Cs$_2$LiAu$_3$F$_{12}$ in R-3 by r2SCAN shifted to the HSE06 gap -> refractive index at long wavelengths 1.62, electronic permittivity 2.63, refractive index at 589 nm 1.64, birefringence at long wavelengths 0.090, birefringence at 589 nm 0.098, Abbe number 45
Gd2ZrO5 in Cmcm by r²SCAN -> electron mass (along c) 0.57 m_e, electron mass (along b) 0.64 m_e, electron mass (along a) 0.69 m_e
InMo$_3$Te$_3$ in P6$_3$/m, electrons by r2SCAN+SOC (remark: The undoped crystal's own electrons and holes change the coefficient by 10 μV/K or more up to 10²⁰ per cm³ at 300 K, up to 10²¹ at 600 K and up to 10²¹ at 900 K, and the second set's often at heavier doping and lower temperature too. Those values, of which some even have their sign reversed, hang on the overlap, and on giving electrons and holes the same relaxation time. r2SCAN can close a real gap) -> Seebeck coefficient at 300 K (doping 1e+18 per cm³) 22 μV/K, Seebeck coefficient at 300 K (doping 1e+19 per cm³) 20 μV/K, Seebeck coefficient at 300 K (doping 1e+20 per cm³) -17 μV/K, Seebeck coefficient at 300 K (doping 1e+21 per cm³) -2 μV/K
Mg$_2$In$_2$Se$_4$S in P-3m1 by vdW-DF3-opt2 -> net magnetic moment 0.0 μB per atom
Cd4SeS3 in I-42m by HSE06 -> calculated least direct gap 1.96 eV
La$_3$TlC in Pm-3m by r²SCAN -> colour CIELAB (L*) 76, colour CIELAB (a*) 2, colour CIELAB (b*) 4, colour CIELAB (C*) 4
TaSe2H in R3m, sheet, 1 layer by HSE06+D3 -> cleavage energy 0.3 J/m²
Te2BrCl in C2/m by HSE06 -> calculated band gap 1.4 eV
Na$_4$PbO$_4$ in P-1 by r²SCAN -> electron density of states mass 0.44 m_e, effective density of conduction states at 300 K 7.3e+18 per cm³, distance to the next conduction band 1.50 eV, hole mass 12 m_e, hole density of states mass 11 m_e, effective density of valence states at 300 K 8.8e+20 per cm³
CdGeAs$_2$(100) (I-42d)/CdS(100) (F-43m), coincidence cell 2 by r2SCAN+rVV10 with HSE06 band edges (remark: not checked against measurements) -> valence offset (film less substrate) 1.19 eV, conduction offset (film less substrate) -0.47 eV
BaMgPO4F in C2/c by WC (remark: doubtful) -> hole mass (harmonic mean over directions) 2.241 m_e
K$_2$HfWO$_6$ in Fm-3m by r²SCAN -> mean electron effective mass 0.54 electron masses
Ca5In6 in Immm by r²SCAN -> width of hyperbolic range 0.00 eV, mean interband ε2 from 800 to 2500 nm 29
Al3PSe2S in Cm by r2SCAN+rVV10 -> formation energy -0.8 eV per atom
P4/mmm NbIr(100) on Cmcm CaPtO3(010) by r2SCAN+rVV10 -> shortest distance across 1.82 Å, interface dipole -2.71 eV
K3Y3TcO8 in R-3m by r²SCAN -> calculated band gap 2.1 eV
BaCu$_2$In$_5$ in Immm by r²SCAN -> absorption of a small sphere in water (400 to 700 nm) 12 μm²/μm³, absorption of a small sphere in water (700 to 1350 nm) 3.2 μm²/μm³
BaFe2N4O14 in C2/c by HSE06 -> net magnetic moment 0.3 μB per atom
wurtzite MgTe by r2SCAN+rVV10 -> vibrational free energy (50 K) 28 meV/atom, vibrational free energy (100 K) 23 meV/atom, vibrational free energy (200 K) -1 meV/atom, vibrational free energy (298 K) -35 meV/atom, vibrational free energy (600 K) -183 meV/atom, vibrational free energy (1000 K) -439 meV/atom
Ba$_6$Te$_5$S in C2/m by r2SCAN+rVV10 -> hole mass (at 15° from [10−1]) 0.70 m_e, hole mass (along b) 0.73 m_e, hole mass (at 15° from [101]) 0.74 m_e
MnN4H8Cl2 in C2/m by r2SCAN+rVV10 -> nearest neighbours (N–H) 1.02 Å, nearest neighbours (Mn–N) 2.26 Å, nearest neighbours (H–Cl) 2.43 Å
CaBiS2Br in C2/m by r2SCAN+D3(BJ) -> mean distance from the Bi site to its 5 nearest neighbours 2.812 Å
amorphous Nb$_{0.68}$Ti$_{0.14}$W$_{0.11}$Si$_{0.07}$O$_{2.45}$ by r2SCAN+rVV10 (remark: a learned potential made the glass; the cells have voids) -> harmonic heat capacity (500 K) 0.571 J/(g K), harmonic heat capacity (600 K) 0.594 J/(g K)
GaS$_2$ in P-1, at 600 K by r2SCAN+rVV10 -> cubic forces at classical thermal displacements percent of harmonic 26, four phonon percent of heat carrying phonons scattering 24, tunnelling percent of conductivity 6
MgTaCoIr in F-43m, (1 1 0)-oriented surface, MgTaCoIr termination above MgTaCoIr by r²SCAN -> surface energy 2.3 J/m²
Li$_2$O$_2$ in P-62m, F on the O site, site 4h at 1/3 2/3 0.19 by r2SCAN with HSE06 band edges (remark: further charges may be stable) -> transition level above valence band (0/-1) 1.33 eV, transition level below conduction band (0/-1) 2.90 eV
L12 Ag$_3$In, (1 0 0)-oriented surface, a half layer of AgIn termination above 2 Ag by r²SCAN -> work function 4.0 eV
Y$_2$OSe$_2$ in Ibam by r²SCAN -> mean Bader charge (Y) 2.07 e, mean Bader charge (O) -1.44 e, mean Bader charge (Se) -1.35 e
AgSnSb in F-43m by r2SCAN+rVV10 -> elastic constant (C11) 89.0 GPa, elastic constant (C12) 51.5 GPa, elastic constant (C44) 1.7 GPa
RhAl2 in Fm-3m by r²SCAN -> formation energy -0.7 eV per atom
EuGa2Al2 in I4/mmm by r²SCAN -> states at the Fermi level per eV per atom of its element (Eu 5d) 0.29, states at the Fermi level per eV per atom of its element (Eu 4f) 0.26, states at the Fermi level per eV per atom of its element (Ga 4s) 0.074, states at the Fermi level per eV per atom of its element (Ga 4p) 0.17, states at the Fermi level per eV per atom of its element (Al 3p) 0.12
L12 PdCu3 in Pm-3m, at 300 K by r²SCAN -> cubic forces at classical thermal displacements percent of harmonic 19, four phonon percent of heat carrying phonons scattering 11, tunnelling percent of conductivity 3